Calculated properties

Crystal, Symmetry, System, Functional, Remark, Result
CuKMgS2, "P2/c, monoclinic", at 4.5 GPa, GGA-PBEsol, -, lowest Γ-point phonon frequency excluding acoustic modes (imaginary reported as negative) 24.13 1/cm
Pd4W, "R-3m, rhombohedral", -, OFR2, -, calculated Eg 0.00 eV
a-(HfO2)0.942(Al2O3)0.058, -, -, r²SCAN+rVV10, a learned potential made the glass; this method failed its lab check; its conductivities tend to be low, AF thermal conductivity at 600 K 0.989 W m-1 K-1
GeHMnNd, "P4/nmm, tetragonal", "(100) facet, terminated by GeHMnNd over GeHMnNd", r²SCAN, -, outward relaxation of surface Nd atoms relative to the slab center -0.15 Å; outward relaxation of surface Mn atoms relative to the slab center -0.07 Å; outward relaxation of surface Ge atoms relative to the slab center 0.03 Å; outward relaxation of surface H atoms relative to the slab center -0.10 Å